Simulation summary

GaIn7Zn8P8S8 (space group R3m)
functional: B3LYP
net magnetic moment: 0.00 μB/formula unit

ScMg7Ag24F48 (space group P-1)
functional: DFT-r2SCAN
remark: the magnetic order is undecided
net magnetic moment: 7.00 μB per formula unit

HfCo5 (space group Cmmm)
functional: DFT-r2SCAN
total spin moment: 6.92 μB/formula unit

AuY4N3 (space group P63/mmc)
functional: DFT-r2SCAN
net magnetic moment: 1.14 μB per formula unit

TlOCl (space group R-3m)
functional: r2SCAN+rVV10
net moment per formula unit: 0.00 μB

zinc manganite (ZnMn2O4) (space group I41/amd)
functional: r2SCAN+rVV10
remark: in its own antiferromagnetic order
total magnetic moment: 0.00 μB/formula unit

ZnCuSeBr (space group P3m1)
functional: DFT-r2SCAN
magnetic moment: 0.00 μB/formula unit

Mn2NaF5 (space group P-42m)
functional: DFT-r2SCAN
total magnetic moment per formula unit: 0.00 μB